{"formula": "tetragonal ordered GaSb0.5P0.5", "sg": "P-4m2", "xc": "optB88-vdW", "volume of the conventional unit cell (4 atoms) [Å³]": 102.4}
{"formula": "hexagonal La3NiRh2Sn3", "sg": "P-62m", "xc": "DFT (LDA)", "unit cell volume (Z = 1) [Å³]": 192.6, "volume per atom [Å³]": 21.40}
{"formula": "rhombohedral Al3MoY2", "sg": "R-3m", "xc": "DFT (r2SCAN)", "unit-cell volume (hexagonal axes, 18 atoms) [Å³]": 361.5}
{"formula": "In4GaAlN3As3", "sg": "Cm", "xc": "PET-OMAD-S (machine-learned potential)", "unit cell volume (24 atoms) [Å³]": 466.5}
{"formula": "trigonal ordered GaSiAsTe0.5Se0.5", "sg": "P3m1", "xc": "vdW-DF3-opt2", "cell volume V [Å³]": 200.9, "number of atoms in the cell": 8, "volume per atom [Å³]": 25.11}
{"formula": "cubic Au2CaLa", "sg": "Fm-3m", "xc": "optB88-vdW", "cell volume (16 atoms) [Å³]": 403.7, "volume per atom [Å³]": 25.23}
{"formula": "rhombohedral LiP4Ti3", "sg": "R-3m", "xc": "DFT (r2SCAN)", "cell volume (hexagonal axes) [Å³]": 393.6, "number of formula units Z": 3}
{"formula": "Er2Re3Si5", "sg": "P4/mnc", "xc": "DFT (r2SCAN)", "volume of the conventional unit cell (Z = 4) [Å³]": 651.6}